Simulation summary

[r2SCAN+rVV10 shifted to the HSE06 gap] NbPb2K3S6 in C2/m: calculated absorption onset relative to the band gap = 0.02 eV, direct absorption onset at α = 10 μm⁻¹ = 1.44 eV, optical absorption coefficient for vertical transitions at a wavelength of 589 nm = 33 per μm, ideal PCE at 0.5 μm absorber thickness (direct transitions only) = 33.0 %
[r2SCAN+rVV10 shifted to the HSE06 gap] ordered PbTe0.8S0.2 in R-3m: calculated absorption onset relative to the band gap = 0.26 eV, direct absorption onset at α = 10 μm⁻¹ = 1.69 eV, optical absorption coefficient for vertical transitions at a wavelength of 589 nm = 54 per μm, ideal PCE at 0.5 μm absorber thickness (direct transitions only) = 25.3 %
[r2SCAN+rVV10 shifted to the HSE06 gap] AuCsPSe2S in C2/m: calculated absorption onset relative to the band gap = 0.32 eV, direct absorption onset at α = 10 μm⁻¹ = 3.38 eV, optical absorption coefficient for vertical transitions at a wavelength of 589 nm = 0.13 per μm, ideal PCE at 0.5 μm absorber thickness (direct transitions only) = 13.6 %
[r2SCAN+U shifted to the HSE06 gap] manganese(III) phosphate in C2/c: calculated absorption onset relative to the band gap = 0.02 eV, direct absorption onset at α = 10 μm⁻¹ = 3.41 eV, optical absorption coefficient for vertical transitions at a wavelength of 589 nm = 0.00 per μm, ideal PCE at 0.5 μm absorber thickness (direct transitions only) = 7.5 %